Pr₂Mn₂O₃Se₂ in No. 139 by r²SCAN (remark: 4f levels left out) -> energy above the ground-state hull 0.0 meV per atom, D_calc 6.21 g/cc, net magnetic moment excluding 4f moments 0.00 μB per formula unit
HfTi₄Nb₂ in No. 166 by r²SCAN -> magnetic moment 0.00 μB/atom
Tl₃Mg₂CoF₉ in No. 164 by r2SCAN+U shifted to the HSE06 gap -> direct optical absorption onset E_onset at 1 μm⁻¹ 5.68 eV, theoretical absorption onset relative to the band gap 0.68 eV, direct optical absorption onset E_onset at 10 μm⁻¹ 5.79 eV, direct absorption coefficient at 589 nm 0.00 per μm, limiting efficiency of a 0.5-micrometre-thick solar cell based on the direct absorption spectrum 0.0 %
Ca₃Fe₂O₇ in No. 36, Vac_Fe⁰ defect, under iron-rich conditions by r2SCAN+U -> defect formation energy without geometry optimisation 8.49 eV, change in total magnetic moment -6 μB
SrCu₂GeS₄ in No. 154 by HSE06 -> theoretical min. direct gap 2.45 eV, theoretical band-gap energy (incl. SOC) 2.38 eV [measured: SrCu2GeS4 (trigonal): band gap = 2.8 eV]
Sn4PbSeTe4 in R3m by HSE12 -> theoretical electronic band gap 0.61 eV
SrMg₂Sb₂ in No. 164, T = 300 K by r2SCAN+rVV10 -> 100 × F_cubic/F_harmonic at classical thermal displacements 20, percent 4-phonon contribution to τ⁻¹ of heat-carrying phonons 11, 100 × κC/(κP + κC) 1
Ca₂BiMnO₆ in No. 11 by r2SCAN+U shifted to the HSE06 gap -> theoretical absorption onset relative to the band gap 0.38 eV, direct optical absorption onset E_onset at 10 μm⁻¹ 2.70 eV, limiting efficiency of a 0.5-micrometre-thick solar cell based on the direct absorption spectrum 17.9 %